Simulation summary

compound	symmetry	system	theory	result	lab value
KSi2BO6	I41/a	-	r2SCAN+rVV10	D$_{calc}$ 2.71 g/cc; energy above the convex hull of competing phases 12 meV atom⁻¹; cohesive energy per atom 6.27 eV/atom	-
filled skutterudite LaFe$_{4}$P$_{12}$	-	-	DFT-r2SCAN	D$_{calc}$ 5.13 g/cc; energy above the convex hull of competing phases -2 meV atom⁻¹; cohesive energy per atom 4.28 eV/atom; N(E$_{F}$) 0.41 per eV per atom	density 5.08 g/cm³ (X-ray density, X-ray diffraction)
cubic CsAu	No. 221	under biaxial strain of +2.4% in the (110) plane	DFT-PBEsol	D$_{calc}$ 7.421 g/cc; mean NN distance 3.588 Å; shortest Au nearest-neighbour distance 3.588 Å; longest Au bond length in the first coordination shell 3.680 Å; out-of-plane strain ε$_{⊥}$ for the (110) orientation -1.491 %	unstrained CsAu (CsCl type, Pm-3m): density 7.065 g/cm³
triclinic Na$_{2}$Ca(CO$_{3}$)$_{2}$	No. 1	-	DFT-r2SCAN	D$_{calc}$ 2.57 g/cc; cohesive energy per atom 5.43 eV/atom	Na2Ca(CO3)2 (nyerereite, Cmc21): density 2.47 g/cm³
orthorhombic AlPO$_{4}$	No. 44	-	DFT-PBE	D$_{calc}$ 1.66 g/cc; cohesive energy per atom 5.81 eV/atom	AlPO4 (berlinite, P3121): density 2.62 g/cm³ (298 K)
tetragonal Ba$_{4}$Mo$_{13}$O$_{14}$N$_{7}$	No. 123	treated as non-magnetic	DFT-r2SCAN	D$_{calc}$ 7.49 g/cc; cohesive energy per atom 5.80 eV/atom; N(E$_{F}$) 0.394 per eV per atom	-
Y5AlGe2	Cmcm	-	DFT-r2SCAN	D$_{calc}$ 4.92 g/cc; energy above the convex hull of competing phases 8 meV atom⁻¹; cohesive energy per atom 4.73 eV/atom; N(E$_{F}$) 0.58 per eV per atom	-
monoclinic InSbBr$_{6}$	No. 5	-	optB86b-vdW	D$_{calc}$ 4.57 g/cc; energy above the convex hull of competing phases 5 meV atom⁻¹	-
tetragonal FeNiSn$_{4}$	No. 97	-	DFT-r2SCAN	D$_{calc}$ 8.56 g/cc; energy above the convex hull of competing phases 151 meV atom⁻¹; cohesive energy per atom 3.65 eV/atom; N(E$_{F}$) 0.43 per eV per atom	-
triclinic CdGaCl$_{4}$	No. 2	-	rev-vdW-DF2	D$_{calc}$ 3.32 g/cc; energy above the convex hull of competing phases 61 meV atom⁻¹	-
orthorhombic RbAlO$_{2}$	No. 33	-	DFT-PBE	D$_{calc}$ 3.72 g/cc; energy above the convex hull of competing phases -146 meV atom⁻¹; cohesive energy per atom 5.12 eV/atom	-
monoclinic LiGdO$_{2}$	No. 14	-	DFT-r2SCAN	D$_{calc}$ 7.09 g/cc; energy above the convex hull of competing phases -3 meV atom⁻¹; cohesive energy per atom 5.89 eV/atom	-
TmMoO4Cl	C2/m	-	DFT-r2SCAN	D$_{calc}$ 5.19 g/cc; energy above the convex hull of competing phases -25 meV atom⁻¹	-
tetragonal YNi$_{4}$As$_{2}$	No. 136	-	r2SCAN+rVV10	D$_{calc}$ 8.18 g/cc; cohesive energy per atom 4.97 eV/atom; N(E$_{F}$) 0.72 per eV per atom	-
Cs3NiO2	Pnnm	-	r2SCAN+rVV10	D$_{calc}$ 4.97 g/cc; cohesive energy per atom 3.31 eV/atom	-
hexagonal Ba$_{3}$NiSi	No. 187	-	r2SCAN+rVV10	D$_{calc}$ 4.27 g/cc; cohesive energy per atom 3.53 eV/atom; N(E$_{F}$) 0.58 per eV per atom	-
tetragonal TlCu$_{2}$S$_{2}$	No. 139	-	r2SCAN+rVV10	D$_{calc}$ 7.01 g/cc; energy above the convex hull of competing phases -19 meV atom⁻¹; cohesive energy per atom 3.71 eV/atom; N(E$_{F}$) 0.50 per eV per atom	-
orthorhombic Bi$_{2}$MoO$_{5}$I$_{2}$	No. 38	-	r2SCAN+rVV10	D$_{calc}$ 6.34 g/cc; energy above the convex hull of competing phases 105 meV atom⁻¹; cohesive energy per atom 4.19 eV/atom	-
Ca2ReH7	Imm2	-	DFT-r2SCAN	D$_{calc}$ 4.32 g/cc; energy above the convex hull of competing phases -94 meV atom⁻¹; cohesive energy per atom 3.34 eV/atom	-
cubic HgZn$_{3}$Se$_{4}$	No. 215	-	DFT-r2SCAN	D$_{calc}$ 6.09 g/cc; energy above the convex hull of competing phases 17 meV atom⁻¹; cohesive energy per atom 2.56 eV/atom	-
tetragonal Ba$_{2}$BiH	No. 129	-	DFT-r2SCAN	D$_{calc}$ 6.03 g/cc; energy above the convex hull of competing phases -40 meV atom⁻¹; cohesive energy per atom 3.20 eV/atom	-
Rh2Al2Si	P-3m1	-	DFT-r2SCAN	D$_{calc}$ 6.47 g/cc; cohesive energy per atom 5.39 eV/atom; N(E$_{F}$) 0.353 per eV per atom	-
Li3Cr4O8	R-3m	-	r2SCAN+U	D$_{calc}$ 4.24 g/cc; energy above the convex hull of competing phases 40 meV atom⁻¹	-
TlPb3Se4	Pm-3m	-	DFT-r2SCAN	D$_{calc}$ 8.17 g/cc; energy above the convex hull of competing phases 21 meV atom⁻¹; cohesive energy per atom 3.16 eV/atom; N(E$_{F}$) 0.26 per eV per atom	-
triclinic Rb$_{2}$GeO$_{3}$	No. 2	-	r2SCAN+U	D$_{calc}$ 4.25 g/cc	-
trigonal Li$_{6}$Al$_{3}$As	No. 164	-	DFT-PBE	D$_{calc}$ 2.02 g/cc; energy above the convex hull of competing phases 29 meV atom⁻¹; cohesive energy per atom 2.66 eV/atom; N(E$_{F}$) 0.18 per eV per atom	-
LiBePdBr5	Cm	-	r2SCAN+rVV10	D$_{calc}$ 4.26 g/cc; energy above the convex hull of competing phases 57 meV atom⁻¹; cohesive energy per atom 3.13 eV/atom	-
SrGdRu4P4	P4/mmm	-	DFT-r2SCAN	D$_{calc}$ 7.49 g/cc; energy above the convex hull of competing phases 14 meV atom⁻¹; cohesive energy per atom 5.52 eV/atom; N(E$_{F}$) 0.42 per eV per atom	-
trigonal Pb(OH)$_{2}$	No. 157	-	r2SCAN+rVV10	D$_{calc}$ 6.47 g/cc; cohesive energy per atom 3.77 eV/atom	Pb(OH)2 (phase not stated): density 5.69 g/cm³
rhombohedral Zr$_{2}$NSe$_{2}$	No. 166	-	DFT-r2SCAN	D$_{calc}$ 6.01 g/cc; energy above the convex hull of competing phases 160 meV atom⁻¹; cohesive energy per atom 5.83 eV/atom; N(E$_{F}$) 0.26 per eV per atom	-
cubic IrSn	No. 198	-	DFT-PBE	D$_{calc}$ 14.45 g/cc; energy above the convex hull of competing phases 155 meV atom⁻¹; cohesive energy per atom 5.30 eV/atom; N(E$_{F}$) 0.18 per eV per atom	-
orthorhombic LuBiMoO$_{6}$	No. 29	-	DFT-PBEsol	D$_{calc}$ 8.07 g/cc	-